Computed values

DFT-r2SCAN gives Hf2InB (P63/mmc) a CIELAB lightness of 71, a CIE a* of 0.00, a colour coordinate b* of 4 and a C*_ab of 4.
DFT-PBEsol predicts that LuNi2Si2 (I4/mmm) (+2% uniaxial strain along [100]) has a DOS within ~0.2 eV of E_F of 0.586 states/eV per atom, a strain energy E_s of 3.183 meV per atom and an axial stress under uniaxial loading (tensile positive) of 3.784 GPa.
vdW-DF gives a neutral Cd-on-Sn antisite (site 1 of 2) in CdSnO2 (Pmm2) (24-atom cell, from the pure elements) (remark: doubtful: a label or description may not fit the structure that was computed) an energy of formation of 1.00 eV.
MACE-MPA-0 (machine-learned potential) predicts that CaSnP2O8 (C2/m) has a min. optical phonon freq. at Γ (imag. as negative) of 76.25 1/cm.
r2SCAN+rVV10 shifted to the HSE06 gap predicts that C32H26CoF6N4O6 (P-1) has a refractive index at 589 nm in a direction 48° from the b axis of 1.60, a principal refractive index at 589 nm (24° from a) of 1.74 and a n(589 nm) at 30° from c of 1.95.
DFT-HSE06 predicts that Ba3Fe2PtO9 (P63mc) has a magnitude of the largest Fe magnetic moment within atomic spheres of 3.86 μ_B, a magnitude of the largest O magnetic moment within atomic spheres of 0.13 μ_B and a magnitude of the largest Pt magnetic moment within atomic spheres of 0.11 μ_B.
r2SCAN+rVV10 predicts that Gd2Sn2O7(110) on top of cubic CdS(110) has a work of interfacial separation of 0.56 J/m^2, a minimum interfacial distance of 2.18 Å and an interface dipole Δ of -0.45 eV.
DFT-r2SCAN gives CmCr2B6 (Immm) a bulk resistivity times mean free path along the axis where the product is largest of 16.0 ×10⁻¹⁶ Ω m² and a current spin polarization of 29 %.
DFT-HSE06 gives SrYAgS3 (P21/m) an ε_∞ of 5.34, a refractive index (RI) of 2.31, an optical birefringence of 0.135, a sub-bandgap reflectance of 0.157 and an α_e of 20.1 Å³ per formula unit.
DFT-r2SCAN predicts that La2OS2 (P21/c) has a one-dimensional r.m.s. amplitude of vibration of lanthanum atoms at 0 K of 0.035 Å, a one-dimensional r.m.s. amplitude of vibration of oxygen atoms at 0 K of 0.059 Å and a one-dimensional r.m.s. amplitude of vibration of sulfur atoms at 0 K of 0.053 Å.
DFT-r2SCAN predicts that Y7Ge3N2 (Cmmm) has a nitrogen electric field gradient (V_zz) of -1.80 ×10²¹ V/m², a N quadrupolar asymmetry parameter η_Q of 0.79, a magnitude of C_Q(N) of 0.889 MHz and a N NQR frequency ν_NQR (highest line) of 0.842 MHz.
HISS gives Zn3Hg3Se2S4 (Cm) (remark: without LO-TO splitting) a highest-frequency Γ mode without LO–TO splitting of 328 1/cm.
SevenNet-0 (machine-learned potential) predicts that C14H14Br2N2OZn (P-1) (remark: doubtful: it includes the strain energy of another functional's geometry) has a formation energy from the elements of -0.25 eV per atom.
MACE-MPA-0 (machine-learned potential) gives Ag3P (Pmmn) a min. optical phonon freq. at Γ (imag. as negative) of -30.71 1/cm.
DFT-r2SCAN predicts that ZrRhPtIn (F-43m) has a mean Bader atomic volume of zirconium of 12.8 Å^3, a mean Bader atomic volume of rhodium of 19.4 Å^3, a mean Bader atomic volume of platinum of 22.1 Å^3 and a mean Bader atomic volume of indium of 15.8 Å^3.
DFT-r2SCAN gives Sc2ZrCu (P4/mmm) a shear modulus μ of 40.1 GPa, a Young's modulus of 103 GPa, a negative ratio of transverse to axial strain of 0.29, a D_calc of 4.98 g/cc, a B of 79.8 GPa and an elastic anisotropy (universal index) of 0.33.